DFT results

Within MACE-MPA-0 (machine-learned potential), Pt2CdZn (P4/mmm) is found to have a unit cell volume of 64.18 Å³ and a number of atoms in the cell of 4.

Within PBEsol, Pt₆Ge₃Si (Amm2, #38) is found to have a conventional cell volume of 314.6 Å³ and a number of formula units Z of 2.

Within r2SCAN, W12Si23Bi4As (I4/mmm) is found to have a cell volume of 2496 Å³, a number of atoms in the cell of 160 and a volume per atom of 15.60 Å³.

Within r2SCAN+rVV10, TlCuFe2O4 (R-3) is found to have a conventional cell volume (hexagonal axes) of 773.8 Å³ and a number of formula units Z of 6.

Within PBE, vysotskite (palladium monosulfide) is found to have a cell volume V (16 atoms) of 282.7 Å³ and a volume per atom of 17.67 Å³.

iron digermanide (Fmmm, #69) was studied in HSE06, where its volume of the unit cell (Z = 8) equals 355.6 Å³ and its volume per atom equals 14.82 Å³.

Within PET-OMat-S (machine-learned potential), Ta₃NbW₂Ag₂ (Pmm2, #25) is found to have a conventional cell volume of 141.2 Å³, a number of formula units Z of 1 and a volume per atom of 17.66 Å³.

InB7N8 (Cm) was studied in PBE+D3(BJ), where its unit cell volume (32 atoms) equals 361.7 Å³.

Within r2SCAN, W₂Al (I4/mmm, #139) is found to have a cell volume V (Z = 2) of 93.28 Å³ and a volume per atom of 15.55 Å³.

Within PET-OMat-S (machine-learned potential), Fe₂NiZnC (P4/mmm, #123) is found to have a volume of the conventional unit cell (Z = 1) of 53.24 Å³ and a volume per atom of 10.65 Å³.

Au₄In₃Sb (Cmmm, #65) was studied in PET-OMat-S (machine-learned potential), where its cell volume equals 379.1 Å³ and its number of formula units Z equals 2.

Within PBE, AuCuSn₂ (Pnnm, #58) is found to have a cell volume V (8 atoms) of 173.2 Å³.